{"formula": "ZrRuN2", "sg": "P4/mmm, No. 123", "xc": "MACE-MPA-0 (machine-learned potential)", "conventional cell volume [Å³]": 44.41, "number of atoms in the cell": 4}
{"formula": "HfGeSi2Se8", "sg": "P3m1", "xc": "DFT-PBE", "conventional cell volume [Å³]": 602.3, "number of formula units Z": 1}
{"formula": "Zn2GaIn3O8", "sg": "R-3m, No. 166", "xc": "DFT-PBE", "conventional cell volume (hexagonal axes) [Å³]": 531.5, "number of formula units Z": 3}
{"formula": "NbMo2Al", "sg": "Fm-3m", "xc": "DFT-r2SCAN", "conventional cell volume (16 atoms) [Å³]": 254.4}
{"formula": "La3As2Se", "sg": "C2/m, No. 12", "xc": "r2SCAN+SOC", "conventional cell volume [Å³]": 351.8, "number of atoms in the cell": 12, "volume per atom [Å³]": 29.31}
{"formula": "MgZnO2", "sg": "Pmn21", "xc": "DFT-PBE", "conventional cell volume [Å³]": 196.2, "number of atoms in the cell": 16}
{"formula": "SrFCl", "sg": "F-43m", "xc": "PET-OMAD-S (machine-learned potential)", "conventional cell volume [Å³]": 267.7, "number of formula units Z": 4}
{"formula": "Sr2La3CuFe4O15", "sg": "R-3m, No. 166", "xc": "r2SCAN+U", "conventional cell volume (hexagonal axes) [Å³]": 873.8, "number of atoms in the cell": 75, "volume per atom [Å³]": 11.65}
{"formula": "CuZn2AlTe4", "sg": "C2", "xc": "DFT-HSE06", "conventional cell volume (16 atoms) [Å³]": 451.4}
{"formula": "ZrScTi2V2Ru2", "sg": "P-4m2, No. 115", "xc": "r2SCAN+D3(BJ)", "conventional cell volume [Å³]": 129.7, "number of atoms in the cell": 8, "volume per atom [Å³]": 16.21}
{"formula": "CsRbF4", "sg": "C2/m", "xc": "DFT-r2SCAN", "conventional cell volume (12 atoms) [Å³]": 230.9}
{"formula": "SrCaFeSnO6", "sg": "F-43m, No. 216", "xc": "CHGNet 0.3.0 (machine-learned potential)", "conventional cell volume (40 atoms) [Å³]": 510.8}
{"formula": "Sc2ZrN", "sg": "Immm, No. 71", "xc": "DFT-r2SCAN", "conventional cell volume (Z = 2) [Å³]": 146.9}
{"formula": "Ca2ZnO2Br2", "sg": "C2/m, No. 12", "xc": "DFT-r2SCAN", "conventional cell volume [Å³]": 273.1, "number of formula units Z": 2}
{"formula": "TiPtSi", "sg": "F-43m", "xc": "DFT-PBEsol", "conventional cell volume [Å³]": 199.7, "number of atoms in the cell": 12, "volume per atom [Å³]": 16.64}
{"formula": "BiAuTe2", "sg": "R-3m", "xc": "DFT-HSE06", "conventional cell volume (hexagonal axes, 12 atoms) [Å³]": 471.9}
{"formula": "TiTaAlC", "sg": "P6_3mc, No. 186", "xc": "MACE-MPA-0 (machine-learned potential)", "conventional cell volume [Å³]": 112.6, "number of atoms in the cell": 8}
{"formula": "Cs2PdH2", "sg": "I4/mmm, No. 139", "xc": "DFT-r2SCAN", "conventional cell volume [Å³]": 270.2, "number of formula units Z": 2}
{"formula": "B4 MgSe", "xc": "vdW-DF-cx", "conventional cell volume [Å³]": 105.7, "number of formula units Z": 2}
{"formula": "Cd2ZrScBi2", "sg": "P-4m2, No. 115", "xc": "DFT-r2SCAN", "conventional cell volume [Å³]": 154.7, "number of atoms in the cell": 6, "volume per atom [Å³]": 25.78}
{"formula": "IrPtNiGa", "sg": "P4/nmm, No. 129", "xc": "MACE-MPA-0 (machine-learned potential)", "conventional cell volume (Z = 2) [Å³]": 110.1}
{"formula": "Rb3Ca2HgF9", "sg": "P-3m1, No. 164", "xc": "DFT-r2SCAN", "conventional cell volume [Å³]": 269.5, "number of formula units Z": 1}
{"formula": "La2C3", "sg": "I-43d", "xc": "DFT-PBE", "conventional cell volume [Å³]": 686.8, "number of atoms in the cell": 40}
{"formula": "WNi2Pt2", "sg": "C2/m, No. 12", "xc": "DFT (LDA)", "conventional cell volume [Å³]": 129.9, "number of atoms in the cell": 10}